crystal & space group & system & theory & remark & result \\
\hline
double perovskite La$_2$MgSnO$_6$ & - & electron transport & HSE06+SOC & - & peak relaxation-time-normalized power factor at 300 K with S at least 100 μV K⁻¹ in absolute value 3.3 ×10¹⁰ W/(m K² s); peak relaxation-time-normalized power factor at 600 K with S at least 100 μV K⁻¹ in absolute value 8.3 ×10¹⁰ W/(m K² s); peak relaxation-time-normalized power factor at 900 K with S at least 100 μV K⁻¹ in absolute value 14 ×10¹⁰ W/(m K² s) \\
Ti$_5$MoMn$_6$ & Immm, no. 71 & - & r2SCAN meta-GGA & - & ⟨V$_{Bader}$⟩(Ti) 10.0 Å3; ⟨V$_{Bader}$⟩(Mo) 16.3 Å3; ⟨V$_{Bader}$⟩(Mn) 15.7 Å3 \\
Au$_8$OF$_6$ & R-3, no. 148 & - & r2SCAN+D3(BJ)-ATM & - & electronic DOS in a window of about ±0.4 eV centered on the Fermi energy 0.370 states/eV per atom \\
CrFeAl & I4mm, no. 107 & - & r2SCAN meta-GGA & - & bare Drude plasma energy 3.26 eV; energy of the lowest plasmon mode 17.72 eV; total solar absorptance of an opaque surface 46 %; daylight transmittance of a 10 nm film 18 %; average interband contribution to Im(ε) in the 800–2500 nm range 25 \\
Y$_4$Zr$_3$O$_{12}$ & P-1, no. 2 & Y$_{\mathrm{Zr}}$, 2i site at (0.15, 0.6, 0.33) & DD-RSH-CAM & - & (+/−) level relative to the valence band maximum 1.82 eV; (+/−) level's depth below the conduction band minimum 5.34 eV \\
Hf$_2$AuSi$_2$ & P4/mbm, no. 127 & - & r2SCAN meta-GGA & - & lightness (L*) 75; CIE a* 2; b* (CIELAB color) 1; colour coordinate C* (CIELAB) 2 \\
HgV$_2$Se$_4$ & C2/m, no. 12 & - & r2SCAN+rVV10 & - & N(E$_F$) including spin-orbit coupling 0.31 per eV per atom \\
NbIr$_3$ & Pm-3m, no. 221 & uniaxially strained by +3% along [110], zero transverse strain & HSE06 hybrid DFT & - & computed bandgap 0.00 eV \\
MgCd3S2TeSe & Cm & - & DFT-LDA & - & conduction-band effective mass 0.10 m_e \\
HgCu$_2$SbS$_4$ & I-42m, no. 121 & - & DFT-LDA & doubtful: it includes the strain energy of another functional's geometry & formation enthalpy -0.26 eV atom⁻¹ \\
Ga$_4$GeSb$_2$Se & I-42m, no. 121 & - & r2SCAN meta-GGA & - & bulk modulus K 55 GPa \\
La$_2$YAg$_2$ & P4/mbm, no. 127 & - & r2SCAN meta-GGA & - & worst-axis ρ$_{0λ}$ 22.0 ×10⁻¹⁶ Ω m² \\
Ag$_2$MoI$_4$O$_{14}$ & C2/c, no. 15 & - & PBE+D3 & - & computed bandgap 1.79 eV \\
Rb$_2$Ag$_4$S$_3$ & C2/m, no. 12 & Rb$_{\mathrm{i}}$, at the defect's most favorable μ limit & r2SCAN with HSE06 band edges & - & defect formation energy at mid-gap 1.99 eV \\
AgClO₄·H₂O & Pbca & - & r2SCAN+rVV10 & - & hole effective mass along a 6.4 m_e; m$_h$* (∥ c) 7.4 m_e; hole effective mass along b 48 m_e \\
SrLa$_3$Ru & Pm-3m, no. 221 & - & r2SCAN meta-GGA & - & ε$_2$ at 3 eV excluding the intraband (Drude) term 14; ε$_2$ at 5 eV excluding the intraband (Drude) term 3.4 \\
Sc$_2$GeO$_5$ & C2/c, no. 15 & electron transport & r2SCAN+SOC & - & thermoelectric power (TEP) at 300 K with doping of 1e+18 per cubic centimetre -517 μV/K; thermoelectric power (TEP) at 300 K with doping of 1e+19 per cubic centimetre -322 μV/K; thermoelectric power (TEP) at 300 K with doping of 1e+20 per cubic centimetre -152 μV/K \\
Cu$_2$Ag$_6$Zn$_3$Si$_2$ & I-43m, no. 217 & - & r2SCAN meta-GGA & - & mass per unit volume 8.69 g/cm^3; atomisation energy per atom 2.94 eV atom⁻¹; N(E$_F$) 0.191 per eV per atom \\
Mn3Pd6Pb & P4/mmm & - & r2SCAN meta-GGA & - & site magnetic moment (max.) 4.10 μ_B; absolute DOS spin polarization at E$_F$ 35 %; energy gain of the FM state over the most stable alternative spin configuration -174 meV per magnetic atom \\
ScCoB$_2$ & Amm2, no. 38 & - & RPA@r2SCAN & doubtful: it includes the strain energy of another functional's geometry & formation enthalpy -0.26 eV atom⁻¹ \\
Y$_2$PdSn$_6$ & Cmmm, no. 65 & - & r2SCAN meta-GGA & - & atomic volume 25.0 Å³ per atom \\
In0.6875Ga0.3125As0.8125Sb0.1875/In0.5625Ga0.4375As0.6875Sb0.3125 on GaSb(110) & - & - & HSE06+SOC & - & E$_c$(In$_{0.5625}$Ga$_{0.4375}$As$_{0.6875}$Sb$_{0.3125}$) - E$_c$(In$_{0.6875}$Ga$_{0.3125}$As$_{0.8125}$Sb$_{0.1875}$) 0.118 eV; E$_v$(In$_{0.6875}$Ga$_{0.3125}$As$_{0.8125}$Sb$_{0.1875}$) - E$_v$(In$_{0.5625}$Ga$_{0.4375}$As$_{0.6875}$Sb$_{0.3125}$) -0.090 eV; computed E$_g$(In$_{0.6875}$Ga$_{0.3125}$As$_{0.8125}$Sb$_{0.1875}$) 0.101 eV; computed E$_g$(In$_{0.5625}$Ga$_{0.4375}$As$_{0.6875}$Sb$_{0.3125}$) 0.128 eV \\
CaTiPb2O6 & P4mm & -0.75% biaxial strain in the (001) plane & PET-OMat-S (machine-learned potential) & - & E(ε) − E(0) 0.784 meV per atom; average of the two in-plane principal stresses (tension taken as positive) -1.123 GPa \\
YZnSn & P63/mmc & - & r2SCAN meta-GGA & - & ρ (I ∥ a) at 300 K 26 micro-ohm cm; electrical resistivity along the c axis at 300 K 61 micro-ohm cm \\
Y$_2$PdCu$_3$ & Pmm2, no. 25 & - & r2SCAN meta-GGA & - & bare Drude plasma energy 4.88 eV; lowest unscreened intraband plasma energy over electric-field directions 3.95 eV; energy of the lowest plasmon mode 11.99 eV; LSPR quality factor −ε′/ε″ (λ = 633 nm) 1.1; total solar absorptance of an opaque surface 34 %; daylight transmittance of a 10 nm film 42 % \\
C$_{10}$H$_{30}$N$_4$NiO$_6$ & P-1, no. 2 & - & r2SCAN+rVV10 & - & effective DOS N$_v$ (T = 300 K) 9.1e+20 cm^-3; energy separation to the next valence band of the same spin 0.73 eV; energy separation between the spin-up and spin-down valence-band maxima 0.85 eV \\
Li4MnFe3(BO3)4 & P1 & - & r2SCAN+U shifted to the HSE06 gap & - & n(0) 1.74; ε$_{inf}$ 3.03; real refractive index (589 nm) 1.77; Δn (long-wavelength limit) 0.041; birefringence at 589 nm 0.042; V-number 42 \\
Y$_2$Fe$_2$In & Cmmm, no. 65 & - & r2SCAN meta-GGA & - & cell parameter a 3.698 angstrom; unit-cell parameter b 13.54 angstrom; unit-cell edge length c 4.139 angstrom; mass per unit volume 6.481 g/cm^3; mean nearest-neighbour distance 2.572 angstrom; shortest Fe nearest-neighbour distance 2.098 angstrom \\
ZrSe$_3$ (zirconium triselenide) & P2$_1$/m, no. 11 & - & r2SCAN+rVV10 and r2SCAN & - & Raman shift Δν̃ of the most intense peak 302 cm-1; percentage share of the strongest Raman line in the spectrum's area 47; Raman efficiency dS/dΩ of the most intense line 40000 ×10⁻⁹ per cm per sr; Raman efficiency (total) 85000 ×10⁻⁹ per cm per sr; ⟨ε$_∞$⟩ 9.30 \\
Zr$_5$Ga$_6$ & Cmmm, no. 65 & - & r2SCAN meta-GGA & - & atomic volume 18.9 Å³ per atom \\
Sr2B2S5 & P1 & - & r2SCAN+rVV10 and r2SCAN & - & Raman shift Δν̃ of the most intense peak 418 cm-1; percentage share of the strongest Raman line in the spectrum's area 13; Raman efficiency dS/dΩ of the most intense line 100 ×10⁻⁹ per cm per sr; Raman efficiency (total) 810 ×10⁻⁹ per cm per sr; ⟨ε$_∞$⟩ 3.94 \\
PtICl(20-3) & P-1, no. 2 & - & r2SCAN+rVV10 & - & surface energy per unit area 0.17 J/m2 \\